DFT results

CrLiSe4U (space group Imma) was studied in r2SCAN meta-GGA, where its net magnetic moment μ equals 0.71 μ_B/atom.

Within B3LYP+SOC, BeHgS4Zn2 (space group I-42m) is found to have a calculated energy gap of 2.96 eV.

C14H15N3S (space group P-1) was studied in r2SCAN+rVV10, where its formation energy relative to the convex hull equals 185 meV/atom, its cohesive energy of the solid equals 4.89 eV/atom and its density equals 1.36 g/cm3.

Within r2SCAN meta-GGA, Ge2Si2Ti3Zr (space group Pm) is found to have a cell parameter a of 5.158 Å, a lattice parameter b of 3.671 Å, a cell length c of 7.276 Å, a density of 5.622 g/cm3, an average distance from each atom to its closest neighbor of 2.539 Å and a cell angle beta (conventional cell) of 110.7 deg.

Within r2SCAN meta-GGA, BaGe4O9 (space group P321) (600 K) is found to have a median velocity of phonons carrying heat along the best-conducting direction of 1.7 km s⁻¹ and a median τ of heat-carrying phonons along the κ_max direction of 3.6 ps.

CMn2 (space group P-31m) was studied in r2SCAN meta-GGA, where its Mn 3d partial density of states at the Fermi level per eV per Mn atom equals 0.72 and its C 2p partial density of states at the Fermi level per eV per C atom equals 0.14.

Within r2SCAN meta-GGA, AlGe4Hf2 (space group P-4m2) is found to have a free-carrier plasma energy without interband screening of 3.89 eV, a lowest bare plasma energy over all polarisations of 2.27 eV, a first (lowest) plasmon energy of 17.87 eV, a solar absorptance α_s (opaque) of 42 %, a daylight transmittance of a 10 nm film of 19 % and an energy width ΔE of the hyperbolic window of 0.03 eV.

CaNi5P2 (space group Immm) was studied in r2SCAN meta-GGA, where its plasma frequency equals 3.17 eV, its rms Fermi velocity ⟨v_F²⟩^(1/2) equals 2.84 ×10⁵ m/s, its figure of merit ρ_0λ equals 15.7 ×10⁻¹⁶ Ω m², its smallest principal plasma frequency equals 3.04 eV, its ω_p,max equals 3.38 eV and its product of bulk resistivity and mean free path (ρ_0λ) along the optimal axis equals 15.3 ×10⁻¹⁶ Ω m².

chalcopyrite AlCuTe2 was studied in SCAN, where its ΔE_f equals -0.38 eV/atom.

Within r2SCAN with HSE06 band edges, Ag_i in Ag3LaP2S8 (space group C2/c) (growth conditions giving the lowest defect formation energy) is found to have an energy of defect formation with the Fermi level at the gap centre of 0.83 eV.

Within r2SCAN meta-GGA, In4Ti2Y (space group I4/mmm) is found to have a net magnetic moment μ of 0.00 μ_B/atom.

Within r2SCAN meta-GGA, AsC2InNb4 (space group P-6m2) is found to have a zz component of the In electric-field-gradient tensor in its principal axis system of -21.9 ×10²¹ V/m², an asymmetry parameter of the electric field gradient at In of 0.00, an unsigned quadrupole coupling constant (QCC) of In of 409 MHz, a frequency of the uppermost In NQR line of 68.2 MHz, a zz component of the C electric-field-gradient tensor in its principal axis system of 0.19 ×10²¹ V/m² and an asymmetry parameter of the electric field gradient at C of 0.00.

Within r2SCAN meta-GGA, VFe2Pt9 (space group P4/mmm) is found to have an elastic stiffness C11 of 357 GPa, an elastic stiffness C12 of 199 GPa, an elastic stiffness C13 of 202 GPa, an elastic stiffness C33 of 349 GPa, an elastic stiffness C44 of 126 GPa and an elastic stiffness C66 of 120 GPa.

Within r2SCAN meta-GGA, BiNaSr(10-10) (space group P-62m) (21.6-Å-thick slab) is found to have a calculated minimum vertical band gap of 0.626 eV.

Within r2SCAN+rVV10, cubic ZrN(100) on top of tetragonal FeF2(001) is found to have a closest atomic contact across the interface of 2.03 Å and an interface dipole potential of -1.46 eV.

Within HSE06 hybrid DFT, pyroxene-type BiGaO3(001) (14.9-Å-thick slab) is found to have a calculated energy gap of 3.01 eV.